{"compound": "Ba3Mg4Ag2", "space_group": "C2/m", "method": "r2SCAN meta-GGA", "reflectance (450 nm) [%]": 53, "reflectance (550 nm) [%]": 63, "reflectance (633 nm) [%]": 67, "reflectance (650 nm) [%]": 67}
{"compound": "ordered CaAuAs0.5Sb0.5", "space_group": "P3m1, trigonal", "system": "neutral antisite Au on the As sublattice (Au_As), pure-element reservoirs, 24-atom supercell", "method": "GGA-PBEsol", "formation energy [eV]": 0.62}
{"compound": "ordered RhSn0.75Ge0.25", "space_group": "Pm, monoclinic", "method": "r2SCAN meta-GGA", "interband ε2 (0.5 eV)": 22, "interband ε2 (0.75 eV)": 12, "interband ε2 (1 eV)": 16, "interband ε2 (1.25 eV)": 28, "interband ε2 (1.5 eV)": 22, "interband ε2 (2 eV)": 17}
{"compound": "HfC on 6H-SiC(0001)", "method": "r2SCAN meta-GGA", "interface energy [J/m²]": 1.67}